Q: What does r2SCAN+U give for NiPtTaO6 (P42nm)?
A: The plasma frequency is 0.87 eV, the rms Fermi velocity is 1.08 ×10⁵ m/s, the resistivity times mean free path is 76.0 ×10⁻¹⁶ Ω m², the lowest plasma frequency is 0.84 eV, the highest plasma frequency is 0.92 eV and the resistivity times mean free path along best axis is 64.8 ×10⁻¹⁶ Ω m².

Task: estimate the DD-RSH-CAM result for monoclinic WInN3 (P21/m).
Answer: computed smallest direct gap 2.935 eV

Q: What does DFT (r2SCAN) give for Hf4RuIr3 (I4/mmm)?
A: The shear modulus is 65.8 GPa, the Young's modulus is 178 GPa, the Poisson ratio is 0.35, the density is 16.6 g/cm³, the hydrostatic bulk modulus is 196 GPa and the universal anisotropy index is 0.03.

Task: estimate the r2SCAN+rVV10 result for triclinic C15H13NO5 (P1).
Answer: volume 9.1 Å³/atom

Task: estimate the DFT (r2SCAN) result for trigonal Mn6C2N (P-31m).
Answer: elastic constant (C11) 299 GPa, elastic constant (C12) 122 GPa, elastic constant (C13) 104 GPa, elastic constant (C33) 323 GPa, elastic constant (C44) 94.7 GPa and elastic constant (C15) 7.5 GPa

Task: estimate the DFT (r2SCAN) result for rhombohedral K3CuC4N4 (R3c).
Answer: electrons per atom (filled shells, N 2p) 3.7 and band centre from the valence band top (filled shells, N 2p) -3.30 eV

Task: estimate the DFT (PBEsol) result for orthorhombic SnPbSe2 (Pmmn).
Answer: computed band gap 0.00 eV

Q: What does DFT (r2SCAN) give for PtPdCd4 (P4/mmm)?
A: The density of states within about 0.2 eV of the Fermi level is 0.273 states/eV per atom.

Q: What does DFT (r2SCAN) give for orthorhombic MoTiGe (Pmmn)?
A: The quadrupole coupling size (Mo) is 2.14 MHz, the highest NQR line (Mo) is 0.612 MHz, the field gradient Vzz (Ge) is 7.01 ×10²¹ V/m², the field gradient's asymmetry (Ge) is 0.32, the quadrupole coupling size (Ge) is 33.2 MHz and the highest NQR line (Ge) is 5.49 MHz.

Q: What does r2SCAN+U give for CaMo2O4 (Fd-3m) (at 600 K)?
A: The frequency below which heat is carried (50%) is 67 cm-1 and the frequency below which heat is carried (90%) is 178 cm-1.

Q: What does r2SCAN+rVV10 give for triclinic C32H22O2 (P-1)?
A: The nearest neighbours (C–H) is 1.08 Å, the nearest neighbours (C–O) is 1.22 Å and the nearest neighbours (C–C) is 1.35 Å.

Q: What does DFT (r2SCAN) give for monoclinic W2Hf2C3 (C2/m)?
A: The interband ε2 (0.5 eV) is 54, the interband ε2 (0.75 eV) is 31, the interband ε2 (1 eV) is 23, the interband ε2 (1.25 eV) is 20, the interband ε2 (1.5 eV) is 17 and the interband ε2 (2 eV) is 13.

Task: estimate the DFT (r2SCAN) result for monoclinic Y2HoSmN4 (P2/m).
Answer: nearest neighbours (Y–N) 2.44 Å, nearest neighbours (Ho–N) 2.46 Å and nearest neighbours (Sm–N) 2.49 Å

Task: estimate the r2SCAN+rVV10 with HSE06 band edges result for RuS2(100)/Cu2WS4(001).
Answer: valence offset (film less substrate) 0.443 eV and conduction offset (film less substrate) -0.110 eV

Q: What does DFT (r2SCAN) give for Gd2MgNi2 (P4/mbm)?
A: The density is 7.40 g/cm³, the energy above competing phases is -2 meV/atom, the cohesive energy is 4.09 eV/atom and the states at Fermi level is 0.67 per eV per atom.

Task: estimate the vdW-DF result for tetragonal RuZrLa2As2O2 (P-4m2).
Answer: density of states within about 0.4 eV of the Fermi level 0.288 states/eV per atom

Q: What does r2SCAN+rVV10 give for RbTmO2(10-14) deposited on LuTaO4(010)?
A: The work of separation is 0.907 J/m², the shortest distance across is 2.12 Å and the interface dipole is -2.35 eV.

Q: What does DFT (r2SCAN) give for Ni2PtGe4 (R-3m)?
A: The energy of formation is -0.27 eV/atom.

Task: estimate the DFT (PBEsol) result for triclinic AgCuAs2O4 (P1).
Answer: volume 15.4 Å³/atom

Task: estimate the DFT (r2SCAN) result for tetragonal CuNaC2 (P4/mmm).
Answer: mean on site force constant (Na) 34 N/m, mean on site force constant (Cu) 187 N/m and mean on site force constant (C) 563 N/m

Task: estimate the DFT (r2SCAN) result for the cubic Al2Er (331) surface (Fd-3m).
Answer: work function 3.53 eV

Task: estimate the HSE12s result for monoclinic NiPd5Ge4 (Pm) (under uniaxial strain of -0.75% in the [100] direction).
Answer: density of states within about 0.2 eV of the Fermi level 0.144 states/eV per atom, energy relative to the unstrained cell 0.315 meV/atom and uniaxial stress, positive in tension -0.765 GPa

Q: What does DFT (r2SCAN) give for cubic In4GeS4 (Pa-3)?
A: The electron density of states mass is 0.17 m_e, the effective density of conduction states at 300 K is 1.7e+18 per cm³, the distance to the next conduction band is 0.97 eV, the hole mass is 1.3 m_e, the hole density of states mass is 2.7 m_e and the effective density of valence states at 300 K is 1.1e+20 per cm³.

Task: estimate the DFT (r2SCAN) result for the β-Zr2N2S (0001) surface.
Answer: surface ionization energy 6.75 eV